DFT results

Formula & Symmetry & System & Functional & Remark & Result \\
\hline
Na2MgGeO4 & Pc & holes & HSE06 with spin–orbit coupling & The holes are so heavy that they may hop rather than move in bands, which the calculation assumes & thermopower at 600 K for a doping level of 1e+18 cm⁻³ 848 uV/K; thermopower at 600 K for a doping level of 1e+19 cm⁻³ 649 uV/K; thermopower at 600 K for a doping level of 1e+20 cm⁻³ 451 uV/K; thermopower at 600 K for a doping level of 1e+21 cm⁻³ 255 uV/K \\
ZnPd5P & P4/mmm, tetragonal & - & r²SCAN & - & temperature coefficient of resistance (TCR) at room temperature 0.36 % per K; resistivity ρ at T = 77 K 2.2 μΩ·cm; electrical resistivity ρ at room temperature of a 8 nm wire oriented along the most favourable of the three axes 21 μΩ·cm; 300 K current-weighted mean free path of conduction electrons 14 nm; Drude scattering time τ at room temperature 18 fs; electron thermal conductivity ke at room temperature (WF law) 60 W/(m·K) \\
SnHgCuAgTe4 & I-4, tetragonal & electrons & HSE06 with spin–orbit coupling & - & thermopower at 600 K for a doping level of 1e+18 cm⁻³ -148 uV/K; thermopower at 600 K for a doping level of 1e+19 cm⁻³ -186 uV/K; thermopower at 600 K for a doping level of 1e+20 cm⁻³ -85 uV/K \\
Pd9Mn2Mo & P4/mmm, tetragonal & - & r²SCAN & - & magnitude of e²qQ/h at the Mn site 3.46 MHz; frequency of the uppermost Mn NQR line 1.04 MHz \\
C26H24N2O10S2Zn & P-1, triclinic & - & r²SCAN+rVV10 shifted to the HSE06 gap & - & refractive index at 589 nm for light polarized at 40° to a 1.59; index of refraction at 589 nm for light polarized 33° from the c-axis 1.91; 589 nm refractive index along an indicatrix axis inclined at 50° to b 2.11 \\
ordered Mg0.5Zn0.5Se & Pmn21, orthorhombic & - & r²SCAN+rVV10 and r²SCAN & - & maximum longitudinal piezoelectric modulus e 0.18 C m⁻²; maximum longitudinal piezoelectric strain coefficient 3.0 pC/N; max. piezo charge constant d (shear mode) 5.4 pC/N; absolute hydrostatic piezoelectric constant dh 0.0 pC/N; largest longitudinal open-circuit electric field per unit uniaxial stress 41.5 mV m/N; largest squared electromechanical coupling coefficient for thickness vibration 0.5 % \\
V2Ta3CN4 & P3m1, trigonal & - & r²SCAN & - & electronic DOS in a window of about ±0.2 eV centered on the Fermi energy 0.336 states/eV per atom; Voigt–Reuss–Hill shear modulus 229.6 GPa; Hill-averaged Young's modulus 560.6 GPa; second-order elastic constant C11 624.6 GPa; second-order elastic constant C12 193.0 GPa; second-order elastic constant C13 134.2 GPa \\
ordered Cd0.5Zn0.5Te0.5Se0.5 & Cc, monoclinic & - & r²SCAN+rVV10 & - & Bader partial charge averaged over Cd sites 0.70 e; Bader partial charge averaged over Zn sites 0.72 e; Bader partial charge averaged over Te sites -0.61 e; Bader partial charge averaged over Se sites -0.81 e \\
CuSr6Sb2 & P-62m, hexagonal & - & r²SCAN+rVV10 & - & calculated Eg^SOC 0.00 eV \\
PdAg3F8 & C222, orthorhombic & - & HSE06 & - & calculated bandgap 0.00 eV \\
V3Mg4CaO12 & Cc, monoclinic & - & r²SCAN+U shifted to the HSE06 gap & - & calculated absorption onset relative to the band gap 0.04 eV; direct absorption edge (α = 10 μm⁻¹) 5.31 eV; 589 nm absorption coefficient due to k-conserving transitions 0.00 per μm; ideal solar conversion efficiency of a 0.5 micron thick PV cell without phonon-assisted absorption 3.6 % \\
Pd8Al15Co & F-43m & - & vdW-DF & - & electronic DOS in a window of about ±0.4 eV centered on the Fermi energy 0.474 states/eV per atom; degree of spin polarisation around EF -16.98 %; max. atomic spin moment ms 1.354 μ_B \\
MnRhAu2 & P4/mmm & - & r²SCAN & - & optical dielectric constant (real part, 633 nm) -1.9; imaginary part of the dielectric function at 633 nm 29 \\
AgPd5P(1 0 0) & P4/mmm, tetragonal & outermost layer a half-occupied layer of Pd2Ag, subsurface Pd3P & r²SCAN & - & isotropic surface stress f (tensile positive) 1.8 N/m \\
Zn11RhSr & C2/m, monoclinic & - & r²SCAN & - & elastic tensor component C44 67.3 GPa; elastic tensor component C55 32.3 GPa; elastic tensor component C66 13.6 GPa; elastic tensor component C15 1.7 GPa; elastic tensor component C25 2.8 GPa; elastic tensor component C35 -5.9 GPa \\
Ta2CuLaO7Cl & P4/mmm, tetragonal & - & r²SCAN & - & elastic tensor component C11 290 GPa; elastic tensor component C12 42.8 GPa; elastic tensor component C13 131 GPa; elastic tensor component C33 324 GPa; elastic tensor component C44 36.0 GPa; elastic tensor component C66 56.3 GPa \\